Nb3Ru in No. 225
functional: r2SCAN meta-GGA
density of states at the Fermi level: 0.57 per eV per atom

Ca3Ni7Sn2 in No. 166
functional: r2SCAN meta-GGA
density of states at the Fermi level: 0.51 per eV per atom